First-principles data

Ag2ZnSnTeS3 (Cm) by HSE06 → unit cell volume 403.5 Å³, number of atoms in the cell 16
GeSb3 (R-3m) by MS0 (remark: doubtful: it relaxed to a cell whose proportions differ from the given one's by over 8%) → cell volume V (hexagonal axes, 24 atoms) 638.7 Å³
Mn6Fe3Co2Ni (Cc) by PBEsol → cell volume V (Z = 4) 483.5 Å³, volume per atom 10.07 Å³
TiNiCu (I4mm) by r2SCAN → volume of the conventional unit cell 75.74 Å³, number of formula units Z 2, volume per atom 12.62 Å³